Computed values

## K2NiF4-type SnBa2O4
HSEsol results
unit cell volume: 222.3 Å³
number of formula units Z: 2

## HgMgTe2 (space group Pmn2_1)
r²SCAN results
unit cell volume: 276.9 Å³
number of formula units Z: 2

## VKOF3 (space group Cmc2_1)
r2SCAN+rVV10 results
conventional cell volume (24 atoms): 355.0 Å³

## cubic perovskite SnBaO3
DFT-LDA results
volume of the conventional unit cell: 68.05 Å³
number of formula units Z: 1

## In4Pt16CeLa3 (space group P-43m)
MACE-MPA-0 (machine-learned potential) results
conventional cell volume: 461.7 Å³
number of atoms in the cell: 24

## RuHf2 (space group P-3m1)
r2SCAN+rVV10 results
conventional cell volume: 108.2 Å³
number of formula units Z: 2

## Sn16Zn15GeO48 (space group R3)
r2SCANh results
unit cell volume (hexagonal axes): 2693 Å³
number of formula units Z: 3

## BiIn3Sb2S6 (space group Cm)
rVV10 results
unit cell volume (24 atoms): 649.5 Å³

## Cd3BaO4 (space group Cmmm)
HSE results
unit cell volume: 290.3 Å³
number of atoms in the cell: 16

## Al2MgS4 (space group I-4)
r²SCAN results
unit cell volume: 309.8 Å³
number of atoms in the cell: 14

## CrBr2 (space group C2/m)
DFT-LDA results
unit cell volume (6 atoms): 144.6 Å³

## SrPb2TeO6 (space group Fm-3m)
MACE-MPA-0 (machine-learned potential) results
cell volume V (Z = 4): 640.2 Å³
volume per atom: 16.00 Å³